Calculated properties

Formula  Space group  System  Theory  Result
chalcopyrite MgSnAs2  I-42d  temperature: 600, bands: hse06, carriers: electrons, doping: 19  strained cells' levels (r2SCAN, without spin-orbit coupling)  electrons' deformation potential 4.6 eV
trigonal CaMn2Bi2  P-3m1  -  r2SCAN+rVV10 shifted to the HSE06 gap  computed onset above band gap 0.34 eV; onset of direct absorption at 10 per μm 1.72 eV; direct absorption at 589 nm 21 per μm; efficiency of an ideal solar cell 0.5 μm thick by direct absorption 21.1 %